Simulation summary

1. Sr$_{2}$NiAl$_{4}$Ge$_{2}$ in I4/mmm: r2SCAN occupation n_3d per Ni atom 8.9, occupied Ni 3d band center relative to the Fermi level -2.79 eV, occupation n_3p per Al atom 2.2, occupied Al 3p band center relative to the Fermi level -4.08 eV, occupation n_4s per Ge atom 1.5, occupied Ge 4s band center relative to the Fermi level -8.72 eV
2. SrIrPdGe$_{2}$ in I-4m2: r2SCAN occupation n_5d per Ir atom 8.2, occupied Ir 5d band center relative to the Fermi level -3.06 eV, occupation n_4d per Pd atom 9.3, occupied Pd 4d band center relative to the Fermi level -3.93 eV, occupation n_4s per Ge atom 1.5, occupied Ge 4s band center relative to the Fermi level -9.22 eV
3. baddeleyite-type TiO2 in P21/c: r2SCAN occupation n_3d per Ti atom 1.9, occupied Ti 3d band center relative to the valence band maximum -3.44 eV, occupation n_2p per O atom 4.9, occupied O 2p band center relative to the valence band maximum -2.79 eV
4. CoRuRh2 in P4/mmm: r2SCAN occupation n_3d per Co atom 7.6, occupied Co 3d band center relative to the Fermi level -3.01 eV, occupation n_4d per Ru atom 7.1, occupied Ru 4d band center relative to the Fermi level -3.17 eV, occupation n_4d per Rh atom 8.2, occupied Rh 4d band center relative to the Fermi level -3.18 eV